crystal & space group & functional & result \\
\hline
tetragonal TaMo₂N & P4/nmm & r2SCAN & volume of the unit cell (8 atoms) 105.3 Å³ \\
chalcopyrite CuInSe₂ & - & PBEsol & volume of the unit cell (16 atoms) 386.2 Å³ \\
Hf2CoNiGe4 & Pm & SevenNet-l3i5 (machine-learned potential) & volume of the unit cell 125.3 Å³; number of formula units Z 1 \\
famatinite-type Cu₃AsSe₄ & - & TM & volume of the unit cell (16 atoms) 336.3 Å³; volume per atom 21.02 Å³ \\